Ni5Sb (C2/m) by DFT (PBEsol) → unit cell volume 140.5 Å³, number of atoms in the cell 12
Ga2CaSb2O7 (R32) by r2SCAN meta-GGA → unit-cell volume (hexagonal axes) 570.8 Å³, number of atoms in the cell 36
Ga3Li2SbO8 (R-3m) by r2SCAN meta-GGA → unit cell volume (hexagonal axes) 442.3 Å³, number of atoms in the cell 42
SnBe2SiP4 (I-4) by MACE-MPA-0 (machine-learned potential) → unit-cell volume (16 atoms) 293.5 Å³
RhFe3 (P4/mmm) by r2SCAN meta-GGA → volume of the unit cell 50.28 Å³, number of formula units Z 1
AlIn4P4Sb (Imm2) by PET-OMAD-S (machine-learned potential) → cell volume V 517.8 Å³, number of formula units Z 2, volume per atom 25.89 Å³
Na3Mo2Br9 (P1) by r2SCAN+rVV10 → cell volume V (14 atoms) 393.1 Å³
Ga2SeS (P6_3mc) by r2SCAN+D3(BJ) → unit cell volume 183.8 Å³, number of formula units Z 2, volume per atom 22.97 Å³
MgHg2S3 (Cc) by r2SCAN meta-GGA → volume of the conventional unit cell 596.5 Å³, number of atoms in the cell 24, volume per atom 24.85 Å³
hexagonal close-packed Os by SCAN → unit-cell volume 26.96 Å³, number of atoms in the cell 2
TiGaAl3O8 (Cm) by SevenNet-0 (machine-learned potential) → unit cell volume 281.1 Å³, number of atoms in the cell 26
Mn2Li2GeO5 (Cmc2_1) by r2SCAN meta-GGA → volume of the unit cell 459.2 Å³, number of formula units Z 4